With SOGGA11, we obtain for Cd3Hg2S3Te2 (space group I-4m2) a unit cell volume (20 atoms) of 643.3 Å³.
Calculations on Ba2InPaS6 (space group P21/c) with DFT-r2SCAN yield a unit cell volume of 535.2 Å³ and a number of formula units Z of 2.
With CHGNet 0.3.0+D3(BJ) (machine-learned potential), we obtain for Sb2Se3 (space group Pnma) a cell volume of 490.9 Å³, a number of formula units Z of 4 and a volume per atom of 24.54 Å³.
With PET-OMAD-S (machine-learned potential), we obtain for ordered Ga₀.₅Al₀.₅P (space group No. 156) a volume of the conventional unit cell of 81.20 Å³, a number of atoms in the cell of 4 and a volume per atom of 20.30 Å³.
Calculations on PbSrPBr (space group R3m) with rev-vdW-DF2 yield a unit-cell volume (hexagonal axes, Z = 3) of 370.1 Å³ and a volume per atom of 30.84 Å³.
Calculations on Y₃PtAl₃Si₂ (space group No. 189) with r²SCAN+rVV10 yield a unit cell volume of 172.8 Å³ and a number of atoms in the cell of 9.
With DFT-r2SCAN, we obtain for Mn3Rh3Pt2 (space group Cmmm) a volume of the unit cell of 227.2 Å³ and a number of atoms in the cell of 16.
Calculations on Ta₂Rh₂GaAl (space group No. 187) with optPBE-vdW yield a cell volume of 93.27 Å³ and a number of atoms in the cell of 6.